DFT results

MgRhIn (P4₂/mmc, tetragonal) by r2SCAN → formation energy -0.51 eV per atom
rucklidgeite (PbBi₂Te₄), temperature: 600, bands: hse06, carriers: holes, doping: 19 by phonons at Γ and the response to a field (r²SCAN+rVV10) → static permittivity, as AMSET was given it 88.0, polar phonon's effective energy 15 meV
Ac₂CuSnO₆ (C2/m, monoclinic) by r2SCAN → volume 13.7 Å³ per atom
PdGa₂O₃ (C2/m, monoclinic) by r2SCAN → calculated band gap 0.00 eV
KIrS₂ (P3̄m1, trigonal) by HSE06 → calculated band gap 2.39 eV
BaSi₇N₁₀ (Pc, monoclinic), C(N), position 2a, x/a = 0.46, y/b = 0.46, z/c = 0.15 by r²SCAN with HSE06 band edges (remark: further charges may be stable) → emission width at 300 K (electron capture at charge 0) 0.70 eV
LaAcO2Te (I4mm) by r2SCAN → hole mass (in the ab plane) 0.44 m_e, hole mass (along c) 2.6 m_e
AgCd₂InSe₄ (I4̄2m, tetragonal) by B3PW91 → volume 28.8 Å³ per atom
SrInF₅ (C2/c, monoclinic) by r2SCAN → mean on site force constant (Sr) 128 N/m, mean on site force constant (In) 364 N/m, mean on site force constant (F) 103 N/m
hexagonal BaAgP (101̄0) with a trigonal B₂O₃ (011̄1) overlayer by r²SCAN+rVV10 → work of separation 0.28 J/m², shortest distance across 2.80 Å, interface dipole -0.28 eV
CuMnScSe₃ (P2₁/m, monoclinic) by r²SCAN shifted to the HSE06 gap → refractive index at long wavelengths 3.01, electronic permittivity 9.08, refractive index at 589 nm 3.50, birefringence at long wavelengths 0.133, birefringence at 589 nm 0.173, onset of direct absorption at 1 per μm 1.78 eV
ScRhIrSi₂ (I4̄m2, tetragonal) by PBEsol + spin-orbit coupling → highest phonon energy 67 meV